Calculated properties

Within rev-vdW-DF2, WMoSb2I2 in No. 187 is found to have a unit cell volume of 146.2 Å³ and a number of formula units Z of 1. Within r2SCAN, TiNbN2 in No. 166 is found to have a conventional cell volume (hexagonal axes) of 121.2 Å³, a number of atoms in the cell of 12 and a volume per atom of 10.10 Å³. Within PBE+D3(BJ), In4As3Sb in No. 121 is found to have a volume of the conventional unit cell of 486.6 Å³, a number of formula units Z of 2 and a volume per atom of 30.41 Å³. Within HSE06+D3, ordered Hf0.5Zr0.5S3 in No. 6 is found to have a unit cell volume (8 atoms) of 157.3 Å³ and a volume per atom of 19.66 Å³. Rb2NiVCl6 in Fm-3m was studied in r2SCAN+U, where its cell volume (40 atoms) equals 967.6 Å³. Within r2SCAN, CaPd2Sb in No. 62 is found to have a unit cell volume of 337.0 Å³ and a number of atoms in the cell of 16. Nb6SbAl in No. 200 was studied in r2SCAN+D3(BJ)+SOC, where its cell volume equals 141.2 Å³ and its number of formula units Z equals 1. Within SevenNet-l3i5 (machine-learned potential), InGaAl3As5 in No. 8 is found to have a cell volume V of 496.9 Å³, a number of formula units Z of 2 and a volume per atom of 24.84 Å³.